Simulation summary

Compound & Space group & Functional & Remark & ΔH$_f$ [eV atom⁻¹] \\
\hline
Ag$_2$AlBO$_4$ & I$\bar{4}$ & r²SCAN+rVV10 & - & -1.90 \\
K$_2$CdO$_2$ & Pbcn & r²SCAN+rVV10 & - & -1.33 \\
RhSnSbO6 & Pc & r2SCAN & - & -1.44 \\
alpha-CoV2O6 & C2/m & r²SCAN+U & - & -2.12 \\
CsICl$_6$ & R$\bar{3}$m & SevenNet-l3i5 (machine-learned potential) & - & -0.73 \\
Ca$_3$TeSe$_2$ & C2/m & r2SCAN & - & -2.17 \\
Ni$_5$SiSe$_2$ & I4/mmm & SevenNet-0 (machine-learned potential) & doubtful: it includes the strain energy of another functional's geometry & -0.38 \\
Mg$_{14}$TiZn & P$\bar{6}$m2 & r2SCAN & - & 0.04 \\